Compound & Space group & System & Method & Remark & Result \\
\hline
tetragonal Cu$_{2}$GaBS$_{4}$ & I-4, #82 & N incorporated on the S sublattice & r2SCAN with HSE06 band edges & further charges may be stable & transition level above valence band (0/-1) 0.50 eV; transition level below conduction band (0/-1) 2.58 eV \\
chalcopyrite cadmium silicon phosphide & - & Cd-on-P antisite defect & DD-RSH-CAM & further charges may be stable & transition level above valence band (+3/+2) 0.08 eV; transition level below conduction band (+3/+2) 1.96 eV; transition level above valence band (+2/+1) 0.34 eV; transition level below conduction band (+2/+1) 1.70 eV; transition level above valence band (+1/0) 1.36 eV; transition level below conduction band (+1/0) 0.68 eV \\
monoclinic HfO2 & P21/c & C on O's site next to S on O's site & HSE & the host may rearrange around C_O–S_O(+8); C_O–S_O(+8) may not be converged; C_O–S_O(+6) may not be converged; a level of C_O–S_O may be missing & transition level above valence band (+8/+6) 0.66 eV; transition level below conduction band (+8/+6) 5.03 eV \\
ZB indium phosphide & - & Pt at an interstitial site & DD-RSH-CAM & further charges may be stable & transition level above valence band (+2/+1) 0.09 eV; transition level below conduction band (+2/+1) 1.36 eV; transition level above valence band (+1/0) 0.49 eV; transition level below conduction band (+1/0) 0.97 eV \\
α-quartz silica & - & Mg incorporated on the Si sublattice neighboring F incorporated on the O sublattice & PBE0 & - & transition level above valence band (0/-1) 2.33 eV \\
tetragonal RbNaS & P4/nmm, #129 & P incorporated on the S sublattice & r2SCAN+rVV10 with HSE06 band edges & - & transition level above valence band (+2/+1) 0.04 eV; transition level below conduction band (+2/+1) 3.42 eV; transition level above valence band (+1/0) 0.63 eV; transition level below conduction band (+1/0) 2.84 eV; transition level above valence band (0/-1) 2.03 eV; transition level below conduction band (0/-1) 1.43 eV \\
K6Si2O7 & P21/c & Tb on K's site, site 4e at 0.29 0.53 0.05 & HSE & further charges may be stable; 4f levels left out & transition level above valence band (+2/+1) 4.57 eV; transition level below conduction band (+2/+1) 0.68 eV \\
monoclinic magnesium germanium nitride (MgGeN$_{2}$) & Cm, #8 & H at an interstitial site & r2SCAN with HSE06 band edges & - & transition level above valence band (+1/-1) 2.40 eV; transition level below conduction band (+1/-1) 0.36 eV \\